rhombohedral TiTa4 (R-3m, no. 166), -1.2% biaxial strain in the (0001) plane / PET-OMAD-S (machine-learned potential) / minimum optical phonon frequency ω_min at the Γ point (imaginary modes negative): 83.65 1/cm
monoclinic SrLa2YSe4 (P2/m, no. 10) / r2SCAN+rVV10 / 400–700 nm absorption cross section per volume of a sphere in water in the small-particle limit: 23 μm²/μm³ / 700–1350 nm absorption cross section per volume of a sphere in water in the small-particle limit: 28 μm²/μm³
K2LiPaTe4 (P2/m) / r2SCAN+rVV10 / electron DOS mass m_de: 14 m₀ / N_c at 300 K: 1.3e+21 cm^-3 / gap to the next-higher conduction band: 0.01 eV / effective hole mass: 2.2 m₀ / hole density-of-states effective mass: 5.2 m₀ / VB effective density of states at 300 K: 3e+20 cm^-3
hexagonal Cr2AlC(0001)/hexagonal WN(0001) stack / r2SCAN+rVV10 / work of separation: 7.72 J m-2 / shortest interatomic distance across the interface: 2.66 Å / interfacial contact potential: -0.60 eV
tetragonal SrMnSbF (P4/nmm, no. 129) / r2SCAN meta-GGA / in-plane (ab) hole effective mass: 0.37 m₀
hexagonal Na3Sr3GaP4 (P6_3mc, no. 186) / r2SCAN and r2SCAN+rVV10 / highest longitudinal-optic (LO) polar mode frequency: 329 1/cm
orthorhombic RbGeCl5 (Imm2, no. 44) / HSE06 hybrid DFT / calculated band gap: 4.12 eV
BaMg2F6 (P4/mmm) / r2SCAN meta-GGA / specific heat at constant volume at 298 K: 0.638 J/(g K)
tetragonal VNi9Zn2 (P4/mmm, no. 123) / r2SCAN meta-GGA / normalized volume derivative of the magnetic moment, (V/M)(dM/dV): 1.36 / bulk modulus: 207 GPa
glassy In0.79Zn0.11Al0.1O1.445 / r2SCAN meta-GGA (remark: a learned potential made the glass) / DC dielectric constant: 16.2
hexagonal Y2CuSi3 (P6/mmm, no. 191) / r2SCAN meta-GGA / bare Drude plasma energy: 3.42 eV / lowest bare plasma energy over all polarisations: 3.03 eV / ħω of the lowest plasmon: 15.60 eV / α_s (opaque sample): 48 % / daylight transmittance of a 10 nm film: 23 % / hyperbolic window width: 0.00 eV
orthorhombic BaNi2Si (Pmmn, no. 59) / r2SCAN meta-GGA / energy of the highest-frequency phonon mode: 48 meV